Simulation summary

GaYO<sub>2</sub> (P31m); DFT (r2SCAN); unit-cell volume (Z = 18): 1060 Å³; volume per atom: 14.72 Å³